Simulation summary

crystal & symmetry & theory & local magnetic moment on Eu [μ_B] \\
\hline
EuZn2Sb2 & P-3m1 & r2SCAN+rVV10 & 6.88 \\